DFT results

Ca2NiAg in Amm2 by r2SCAN meta-GGA => distance to the convex hull 89 meV per atom, crystal binding energy relative to isolated atoms 3.05 eV/atom, DOS at EF 0.43 per eV per atom, γ_band 4.12 mJ/(mol K²), theoretical density 4.25 g cm⁻³
LiAg3Ru2O6 in C2/m by r2SCAN meta-GGA => S_vib(50 K) 25 J/(mol K), S_vib(100 K) 79 J/(mol K), S_vib(200 K) 184 J/(mol K), S_vib(298 K) 270 J/(mol K), S_vib(600 K) 454 J/(mol K), S_vib(1000 K) 601 J/(mol K)
Rb3Sc3CrTe8 in R-3m by r2SCAN+rVV10 => distance to the convex hull 44 meV per atom, crystal binding energy relative to isolated atoms 3.81 eV/atom, DOS at EF 0.16 per eV per atom, γ_band 5.5 mJ/(mol K²), theoretical density 4.72 g cm⁻³, formation energy per atom including spin-orbit coupling -1.211 eV/atom
Fe4Al2C in I41/amd by r2SCAN meta-GGA => distance to the convex hull 123 meV per atom, crystal binding energy relative to isolated atoms 4.85 eV/atom, DOS at EF 0.29 per eV per atom, γ_band 4.83 mJ/(mol K²), theoretical density 6.06 g cm⁻³
Ba3CaIr2O9 in P-3m1 by r2SCAN meta-GGA => S_vib(50 K) 32 J/(mol K), S_vib(100 K) 110 J/(mol K), S_vib(200 K) 253 J/(mol K), S_vib(298 K) 366 J/(mol K), S_vib(600 K) 600 J/(mol K), S_vib(1000 K) 784 J/(mol K)
Nb2InC MAX phase in P63/mmc by PBEsol with the coupling to phonons => electronic heat capacity coefficient γel 5.31 mJ/(mol K²); vs experiment: Sommerfeld coefficient = 12.6 mJ/(mol K²) (polycrystal, low-temperature heat capacity)
Ni13In9-based alloy with site fractions of 3/13 Zn on the Ni sublattice and 2/9 Pb on the In sublattice by r2SCAN meta-GGA (remark: it fails the test of stability) => relative formation volume ΔVf/V_elements -13.46 %, energy of formation ΔEf -0.0760 eV/atom, formation energy relative to competing phases 0.1347 eV/atom
alpha-Bi2O2(SeO3) in Aem2 by r2SCAN+rVV10 => S_vib(50 K) 32.0 J/(mol K), S_vib(100 K) 81.6 J/(mol K), S_vib(200 K) 161.6 J/(mol K), S_vib(298 K) 221.6 J/(mol K), S_vib(600 K) 344.8 J/(mol K), S_vib(1000 K) 443.2 J/(mol K); vs experiment: standard entropy = 240 J/(mol K) (polycrystal, 298.15 K, decomposition equilibrium)
Ag2In3 in P-3m1 by r2SCAN meta-GGA => distance to the convex hull 60 meV per atom, crystal binding energy relative to isolated atoms 2.59 eV/atom, DOS at EF 0.33 per eV per atom, γ_band 3.95 mJ/(mol K²), theoretical density 8.13 g cm⁻³
V2Pd4Pt3 in C2/m by r2SCAN meta-GGA => distance to the convex hull 44 meV per atom, crystal binding energy relative to isolated atoms 5.10 eV/atom, DOS at EF 0.82 per eV per atom, γ_band 17.46 mJ/(mol K²), theoretical density 14.05 g cm⁻³, formation energy per atom including spin-orbit coupling -0.343 eV/atom
Ba2AgZn4Al3 in P-4m2 by r2SCAN meta-GGA => distance to the convex hull 59 meV per atom, crystal binding energy relative to isolated atoms 2.59 eV/atom, DOS at EF 0.40 per eV per atom, γ_band 9.5 mJ/(mol K²), theoretical density 5.29 g cm⁻³
ScHfP2 in I41/amd by r2SCAN meta-GGA => distance to the convex hull 10 meV per atom, crystal binding energy relative to isolated atoms 5.86 eV/atom, DOS at EF 0.34 per eV per atom, γ_band 3.24 mJ/(mol K²), theoretical density 6.51 g cm⁻³, formation energy per atom including spin-orbit coupling -1.572 eV/atom